Computed values

| crystal | space group | functional | magnetic moment [μB/formula unit] |
|---|---|---|---|
| GaCr5Se8 | C2/m | DFT-r2SCAN | 15.00 |